Simulation summary

Calculations on TiCoZn2 (space group Pmmn) with r2SCAN yield a states at the Fermi level of 0.41 per eV per atom.